We ran r2SCAN meta-GGA on monoclinic TaO5P (space group Cc, No. 9) (remark: signs depend on the cell's orientation) and found that its second-harmonic coefficient (d33) is -5.61 pm/V, its second-harmonic coefficient (d13) is -2.33 pm/V, its second-harmonic coefficient (d11) is -1.81 pm/V, its second-harmonic coefficient (d31) is -1.80 pm/V, its second-harmonic coefficient (d32) is -0.49 pm/V and its second-harmonic coefficient (d12) is -0.22 pm/V.

We ran r2SCAN meta-GGA on rhombohedral TaInMg2O6 (space group R3, No. 146) (remark: signs depend on the cell's orientation) and found that its second-harmonic coefficient (d33) is -5.02 pm/V, its second-harmonic coefficient (d22) is 1.47 pm/V, its second-harmonic coefficient (d11) is 0.71 pm/V and its second-harmonic coefficient (d31) is -0.47 pm/V.

We ran r2SCAN meta-GGA on Cu3VSe4 (space group P-43m) (remark: signs depend on the cell's orientation) and found that its second-harmonic coefficient (d14) is -6.33 pm/V.

We ran r2SCAN meta-GGA on tetragonal BeMgSe2 (space group I-42d, No. 122) (remark: signs depend on the cell's orientation) and found that its second-harmonic coefficient (d14) is 3.72 pm/V.